Simulation summary

Within DFT (r2SCAN), ScMgHf in #129 is found to have an electrons per atom (filled shells, Sc 3d) of 2.0, a band centre from the Fermi level (filled shells, Sc 3d) of -0.97 eV, an electrons per atom (filled shells, Hf 5d) of 3.1 and a band centre from the Fermi level (filled shells, Hf 5d) of -1.34 eV.